[r2SCAN meta-GGA] ordered TaSi0.5Ge0.5 (No. 10): cell volume V (4 atoms) = 64.55 Å³
[r²SCAN+rVV10] Y4GeTe4 (No. 12): cell volume V = 560.3 Å³, number of formula units Z = 2, volume per atom = 31.13 Å³
[PET-OMat-S (machine-learned potential)] Co2PtNi9 (No. 123): cell volume V (12 atoms) = 135.0 Å³
[r2SCAN meta-GGA] tantalum diphosphide (No. 2): cell volume V = 95.64 Å³, number of atoms in the cell = 6, volume per atom = 15.94 Å³
[r2SCAN meta-GGA] Rb6MgCl8 (No. 225): cell volume V = 2174 Å³, number of atoms in the cell = 60
[r²SCAN+rVV10] ZrSn2 (No. 70): cell volume V (24 atoms) = 540.5 Å³, volume per atom = 22.52 Å³
[bond-order (force field)] cadmium selenide (No. 5): cell volume V (Z = 6) = 300.1 Å³, volume per atom = 25.01 Å³
[r²SCAN-L] AgCuAl6 (No. 225): cell volume V = 499.0 Å³, number of atoms in the cell = 32
[WC] corundum-type titanium sesquioxide (No. 167): cell volume V (hexagonal axes) = 306.9 Å³, number of atoms in the cell = 30
[DFT (PBEsol)] LuMnRuGe2 (No. 119): cell volume V (Z = 2) = 164.3 Å³, volume per atom = 16.43 Å³
[PET-OMat-S (machine-learned potential)] VTiSi (No. 129): cell volume V (6 atoms) = 86.82 Å³, volume per atom = 14.47 Å³
[r²SCAN+D3(BJ)-ATM] AgSbS16F6 (No. 15): cell volume V = 2076 Å³, number of atoms in the cell = 96
[DFT (PBEsol)] CdBeZn2S4 (No. 160): cell volume V (hexagonal axes, 24 atoms) = 461.3 Å³
[r2SCAN meta-GGA] GaAlSn (No. 216): cell volume V = 277.4 Å³, number of formula units Z = 4, volume per atom = 23.12 Å³
[WC] Sr2HfZrO6 (P4/mmm): cell volume V = 140.1 Å³, number of formula units Z = 1
[r2SCAN meta-GGA] NbRu2Pd (No. 123): cell volume V = 58.64 Å³, number of formula units Z = 1
[r²SCAN+rVV10] ZrMo3Se2Te6 (No. 156): cell volume V (Z = 1) = 307.0 Å³
[r2SCAN meta-GGA] TiMoAl2 (Imm2): cell volume V (Z = 2) = 124.0 Å³
[LAK] NbNiGe (I4/mmm): cell volume V = 177.3 Å³, number of atoms in the cell = 12, volume per atom = 14.77 Å³
[r²SCAN+U+rVV10] TlNi2GeO3(AsO4) (No. 159): cell volume V (Z = 2) = 305.5 Å³, volume per atom = 12.73 Å³
[r2SCAN meta-GGA] Hg4In7 (P4/mmm): cell volume V (Z = 1) = 290.5 Å³, volume per atom = 26.41 Å³
[DFT (PBEsol)] CuIr3Ni2 (No. 156): cell volume V (Z = 1) = 76.42 Å³, volume per atom = 12.74 Å³
[PET-OMat-S (machine-learned potential)] NaLiWO4 (No. 82): cell volume V (Z = 2) = 238.2 Å³, volume per atom = 17.02 Å³
[DFT-LDA] SrMg2PtGe (I4mm): cell volume V (10 atoms) = 215.0 Å³
[MS-PBEl] cadmium aluminate (No. 111): cell volume V (7 atoms) = 94.25 Å³
[DFT (PBEsol)] In6SbAs5 (No. 157): cell volume V (12 atoms) = 350.9 Å³
[PET-OMat-S (machine-learned potential)] titanium aluminide (No. 187): cell volume V (2 atoms) = 33.24 Å³
[PET-MAD-S 1.6 (machine-learned potential)] SrYF5 (No. 15): cell volume V (Z = 4) = 381.2 Å³, volume per atom = 13.61 Å³
[r2SCAN meta-GGA] Sr6CrN5 (No. 193): cell volume V (24 atoms) = 498.2 Å³, volume per atom = 20.76 Å³
[HSE06 hybrid DFT] SnTiO3 (P21/m): cell volume V = 149.9 Å³, number of atoms in the cell = 10, volume per atom = 14.99 Å³
[SCAN] bismuth niobate (No. 36): cell volume V = 434.9 Å³, number of atoms in the cell = 24
[SevenNet-l3i5 (machine-learned potential)] HfZr3O8 (No. 12): cell volume V = 316.3 Å³, number of formula units Z = 2